Calculated properties

With rev-vdW-DF2, we obtain for Se8TeO3 in C2 a mean separation ⟨d⟩ between tellurium and its 2 closest neighbors of 2.599 Å and a mean separation ⟨d⟩ between oxygen and its 2 closest neighbors of 1.908 Å.